Computed values

[DFT (PBEsol)] Ag4NiSn (C2/m, #12): lowest optical phonon at the zone centre (negative if imaginary) = 57.85 cm⁻¹
[r²SCAN+rVV10] Bi3LaSn (Pbcm, #57): volume = 31 Å³ per atom
[r2SCAN meta-GGA] CuPt6Zr (P4/mmm, #123): energy of formation = -0.6 eV per atom
[PET-OMat-S (machine-learned potential)] TaRhCoZn (F-43m), +3.6% biaxial strain in the (110) plane: energy relative to the unstrained cell = 29.89 meV/atom, mean in-plane stress, positive in tension = 8.546 GPa
[SCAN] Ba3Mg2Cu2As4 (P-3m1): mean electron mass = 0.63 electron masses
[HSE06 hybrid DFT] Hf3O3N2 (Cm), Mn on Hf's site, site 2a at 0.73 0 0.88: transition level above valence band (+2/+1) = 0.08 eV, transition level below conduction band (+2/+1) = 4.47 eV, transition level above valence band (+1/0) = 0.90 eV, transition level below conduction band (+1/0) = 3.64 eV, transition level above valence band (0/-1) = 1.29 eV, transition level below conduction band (0/-1) = 3.26 eV
[r2SCAN meta-GGA] AuBa3 (P4/mmm, #123): site moments (Au) = -0.04 μB
[DFT (PBEsol)] Be2S4Se3Zn5 (R3m, #160): mean electron mass = 0.18 electron masses